GeIn4S4 (Pa-3)
functional: DFT (r2SCAN)
mean on site force constant (In): 136 N/m
mean on site force constant (Ge): 153 N/m
mean on site force constant (S): 120 N/m

Ca2O4Ti (Pnma)
functional: DFT (r2SCAN)
mean on site force constant (Ca): 139 N/m
mean on site force constant (Ti): 589 N/m
mean on site force constant (O): 197 N/m